{"compound": "Nb4C2BiAs", "space_group": "#187", "method": "DFT (r2SCAN)", "principal component of the electric field gradient at the carbon site [×10²¹ V/m²]": 0.32, "EFG asymmetry parameter η at the C site": 0.00, "principal component of the electric field gradient at the bismuth site [×10²¹ V/m²]": -43.5, "EFG asymmetry parameter η at the Bi site": 0.00, "abs(C_Q) for Bi [MHz]": 444, "highest pure quadrupole resonance frequency of bismuth [MHz]": 74.0}
{"compound": "TlIn2TaCl8", "space_group": "#2", "method": "r2SCAN+rVV10", "principal component of the electric field gradient at the tantalum site [×10²¹ V/m²]": -12.2, "EFG asymmetry parameter η at the Ta site": 0.53, "abs(C_Q) for Ta [MHz]": 934, "highest pure quadrupole resonance frequency of tantalum [MHz]": 194}